Calculated properties

formula; space group; system; method; remark; result; lab value
monoclinic BaPt2S4; No. 11; at T = 300 K; r²SCAN; -; "50% quantile of the κL-weighted phonon frequency distribution 40 cm^-1; 90% quantile of the κL-weighted phonon frequency distribution 145 cm^-1"; -
hexagonal Ti2TaCu6; No. 191; (10-10) facet, 12.6 Å thick layer; HISS; -; density of states within about 0.2 eV of the Fermi energy 0.496 states/eV per atom; -
monoclinic CuP2; No. 14; -; optB88-vdW; -; E_form -0.13 eV/atom; formation enthalpy = -29 kcal/mol (298 K)
orthorhombic Y2Cu5Ga3; No. 72; -; r²SCAN; -; volume per atom 16.6 Å³/atom; -
cubic Ra2LuNbO6; No. 225; -; HSE; -; "theoretical minimum vertical gap between the valence and conduction bands 4.54 eV; bandgap calculated with spin–orbit coupling (SOC) 4.46 eV; theoretical Eg^dir (with SOC) 4.52 eV"; -
triclinic Cr(SeO3)F; No. 2; -; r2SCAN+U; -; ΔE to next VB (same spin) 0.01 eV; -
AcZn2PN4; I-42m; neutral P vacancy, 32-atom cell, from the pure elements; r²SCAN; -; E_form 11.85 eV; -
V2S; P4/nmm; -; r2SCAN+rVV10; -; shortest V–S distance 2.37 angstrom; -
tetragonal W5Mo4; No. 139; uniaxial strain ε = +4.5% along [110]; r²SCAN; -; volume per atom 16.2 Å³/atom; -
Zn2(PO4)(OH); P-1; -; r²SCAN; -; "thermal-expansion term (dE_g/dT)_TE at 300 K -0.06 meV/K; implicit (lattice dilation) part of the zero-point bandgap correction -20 meV; band gap shift at 300 K due to zero-point and thermal lattice expansion -28 meV"; -
half-Heusler TiPtGe; No. 216; holes; r2SCAN + spin-orbit coupling; The undoped crystal's own electrons and holes change the coefficient by 10 μV/K or more up to 10¹⁹ per cm³ at 900 K, and the second set's often at heavier doping and lower temperature too. Those values hang on the gap, and on giving electrons and holes the same relaxation time; "peak relaxation-time-normalized power factor at 300 K 10 ×10¹⁰ W/(m K² s); peak relaxation-time-normalized power factor at 600 K 29 ×10¹⁰ W/(m K² s); peak relaxation-time-normalized power factor at 900 K 54 ×10¹⁰ W/(m K² s)"; -
orthorhombic CsOH; No. 62; carbon at the oxygen position (C_O); r2SCAN with HSE06 band edges; further charges may be stable; "number of unpaired electrons per defect of charge +4 0.00; number of unpaired electrons per defect of charge +2 0.00; number of unpaired electrons per defect of charge +1 1; number of unpaired electrons per defect of charge 0 2; number of unpaired electrons per defect of charge -1 1"; -
tetragonal RbYThTiO6; No. 129; -; r2SCAN+rVV10; -; E_form -3.58 eV/atom; -
hexagonal AuZn5; No. 189; -; vdW-DF-C09; -; lowest zone-center optical phonon frequency (negative if imaginary) 118.0 cm^-1; -
tetragonal Ag2ScInS4; No. 82; -; r²SCAN; -; "number of 4d electrons per silver atom in filled states 9.8; occupied Ag 4d band center relative to the valence band maximum -2.60 eV; number of 3d electrons per scandium atom in filled states 1.6; number of 5s electrons per indium atom in filled states 0.9; occupied In 5s band center relative to the valence band maximum -6.62 eV; number of 5p electrons per indium atom in filled states 1.5"; -
monoclinic Mg2MnSc3S8; No. 12; -; r²SCAN; -; volume per atom 21.1 Å³/atom; -
L10 CuAu; -; (100) facet, outermost layer half a layer of Au, subsurface Cu; r²SCAN; -; outward displacement of the outermost Au atoms relative to the slab centre -0.08 angstrom; -
orthorhombic HoMo3B7; No. 62; -; r²SCAN; -; "reflectance at a wavelength of 450 nm 50 %; reflectance at a wavelength of 550 nm 51 %; reflectance at a wavelength of 633 nm 52 %; reflectance at a wavelength of 650 nm 52 %"; -
rhombohedral Cs4TlCl6; No. 148; -; r2SCAN+rVV10; -; "energy above the hull (EAH) 23 meV/atom; atomization energy per atom 3.21 eV/atom; calculated density 3.88 g/cm3; E_form (SOC) -1.988 eV/atom"; -
triclinic ordered Ta0.5Nb0.5C; No. 2; neutral carbon monovacancy (V_C) (site 2 of 5), 32 atoms per supercell; HSE03; -; density of states within about 0.4 eV of the Fermi energy 0.307 states/eV per atom; -
trirutile CoSb2O6; -; -; r2SCAN+U; -; "pressure shift rate of the highest-frequency vibrational mode 6.1 cm-1/GPa; −d ln ω_max/d ln V 1.51; minimum mode Grüneisen parameter γ_min (ω ≥ 50 cm-1) -5.6; B0 196 GPa"; -
triclinic C2H5KN3O4PS; No. 2; -; r2SCAN+rVV10; -; "modulus of rigidity 8.8 GPa; Young's modulus (Y) 22.8 GPa; Poisson's ratio 0.30; calculated density 1.95 g/cm3; incompressibility K 17.7 GPa; universal elastic anisotropy index 2.6"; -
orthorhombic Rb2Ni2PtSe4; No. 69; -; r2SCAN+rVV10; -; "magnitude of the Ni quadrupole coupling constant 50.8 MHz; maximum nickel nuclear quadrupole resonance (NQR) frequency 25.9 MHz; zz component of the Se electric-field-gradient tensor in its principal axis system 6.71 ×10²¹ V/m²; Se quadrupolar asymmetry parameter ηQ 0.46"; -
trigonal SrCd2As2; No. 164; -; GW (G0W0 from PBE); -; theoretical Eg 0.61 eV; -
cubic Ni6AuZnN2; No. 225; -; r²SCAN; -; local magnetic moment on Ni 0.07 μB; -
orthorhombic BaPdPtGa5; No. 44; -; r²SCAN; -; calculated density 8.25 g/cm3; -
monoclinic Pb5O4(SO4); No. 14; native oxygen interstitial (O_i), under the most favorable growth conditions for the defect; r2SCAN with HSE06 band edges; further charges may be stable; "E_f(q = +2, EF = E_VBM) 0.30 eV; E_f(q = +1, EF = E_VBM) 1.01 eV; E_f(q = 0, EF = E_VBM) 1.73 eV; E_f(q = -1, EF = E_VBM) 3.23 eV; E_f(q = -2, EF = E_VBM) 4.85 eV"; -
Ni7P3; R-3; -; r²SCAN; -; "partial DOS of Ni 3d states at EF per eV and Ni atom 0.42; partial DOS of P 3p states at EF per eV and P atom 0.27"; -
tetragonal LuAsO4; No. 141; (101) facet, outermost layer Lu, subsurface 2 O, from the bulk band edges; HSE; -; E_vac − E_VBM 7.17 eV; -
CaCo2Ge2; I4/mmm; dilute Ba solute; r²SCAN; it replaces Ca; "enthalpy of solution at saturation 1.13 eV; ΔV 15.8 Å³ per solute atom"; -
tetragonal Ti4GaGe; No. 123; keeping the V4GaGe lattice; GGA-PBEsol; -; "density of states within about 0.2 eV of the Fermi energy 0.745 states/eV per atom; orientationally averaged unscreened plasma frequency 3.232 eV; ħω_p,ab 3.087 eV; c-axis Drude plasma frequency 3.503 eV; direction-averaged resistivity scaling figure of merit (ρ0λ) 14.51 10⁻¹⁶ Ω m²; basal-plane resistivity scaling figure of merit (ρ0λ) 15.93 10⁻¹⁶ Ω m²"; -
tetragonal BaSe2S; No. 113; -; PBEsol+D3; -; lowest zone-center optical phonon frequency (negative if imaginary) 62.65 cm^-1; -